Zr4AgZn3 (P4/mmm, #123) by r2SCAN meta-GGA → Im ε_inter at ħω = 3 eV 14, Im ε_inter at ħω = 5 eV 7.0
La2OBr3 (C2/m, #12) by r2SCAN+rVV10 → hole effective mass along b 5.0 m0